Calculations on H3LiMg (R3c, rhombohedral) with MACE-MPA-0 (machine-learned potential) yield a cell volume (hexagonal axes, 30 atoms) of 287.3 Å³.

With r2SCAN, we obtain for AlKP4Si2 (I-4m2, tetragonal) a cell volume of 337.6 Å³ and a number of formula units Z of 2.

Calculations on Al6Ti2Zr (P6/mmm, hexagonal) with PBEsol yield a cell volume (Z = 1) of 148.3 Å³.

Calculations on Ag4VO4Cl (P4/nmm) with r2SCAN yield a cell volume of 353.2 Å³ and a number of atoms in the cell of 20.

With SCAN+rVV10, we obtain for ordered Mg0.5Cd0.25Zn0.25Te (P3m1, trigonal) a cell volume (8 atoms) of 258.5 Å³.

Calculations on ordered Ba2CN2BrI0.5Cl0.5 (P1, triclinic) with r2SCAN yield a cell volume of 380.3 Å³ and a number of atoms in the cell of 14.

With r²SCAN+U+rVV10, we obtain for BiCoGeO5 (Pbam, orthorhombic) a cell volume (Z = 4) of 363.2 Å³.

Calculations on ordered Rb1.5Na0.5AuSb (Pm, monoclinic) with PBEsol yield a cell volume (8 atoms) of 269.8 Å³ and a volume per atom of 33.73 Å³.

With LDA, we obtain for CdCsF6Sc (P312, trigonal) a cell volume of 169.0 Å³ and a number of atoms in the cell of 9.

Calculations on Cu2SnY5 (I4/mcm, tetragonal) with r2SCAN yield a cell volume of 814.7 Å³, a number of formula units Z of 4 and a volume per atom of 25.46 Å³.

Calculations on Al7Ru (Fmmm, orthorhombic) with PET-OMat-S (machine-learned potential) yield a cell volume of 492.1 Å³ and a number of atoms in the cell of 32.

Calculations on AlPt3 (Pm-3m, cubic) with PET-OMat-S (machine-learned potential) yield a cell volume of 60.14 Å³, a number of formula units Z of 1 and a volume per atom of 15.04 Å³.

Calculations on CN2Nb2V (P3m1, trigonal) with PET-MAD-S 1.6 (machine-learned potential) yield a cell volume (Z = 1) of 62.17 Å³.

With r2SCAN, we obtain for Mo13Nb3 (Pm-3m, cubic) a cell volume (Z = 1) of 255.8 Å³.

With Tersoff (force field), we obtain for ordered Si0.5Ge0.5 (R-3m, rhombohedral) a cell volume (hexagonal axes, 12 atoms) of 255.4 Å³.

Calculations on CdPbSSe (P-6m2, hexagonal) with PET-OMAD-S+D3(BJ) (machine-learned potential) yield a cell volume of 236.6 Å³ and a number of atoms in the cell of 8.

Calculations on Be3S2Te2Zn (R3m, rhombohedral) with PBE yield a cell volume (hexagonal axes, Z = 3) of 479.6 Å³.

Calculations on Co2CuHf (P4/mmm, tetragonal) with PBEsol yield a cell volume (4 atoms) of 49.97 Å³ and a volume per atom of 12.49 Å³.

Calculations on V2W (Fd-3m, cubic) with PET-MAD-S 1.6 (machine-learned potential) yield a cell volume (24 atoms) of 335.6 Å³.

With HSE06+D3, we obtain for SSeSn2 (Pmc2_1, orthorhombic) a cell volume of 195.8 Å³ and a number of formula units Z of 2.

With MACE-MPA-0 (machine-learned potential), we obtain for Ag4CuNiW2 (P4/nmm, tetragonal) a cell volume (Z = 2) of 247.8 Å³.

With optB88-vdW, we obtain for ScAuAg (P4/mmm) a cell volume of 111.3 Å³ and a number of formula units Z of 2.

Calculations on CrMo2O12Te (I4mm, tetragonal) with PET-OMAD-S (machine-learned potential) yield a cell volume (Z = 2) of 461.1 Å³.

With PBE, we obtain for CSi6Sn (Pm, monoclinic) a cell volume (Z = 1) of 150.8 Å³.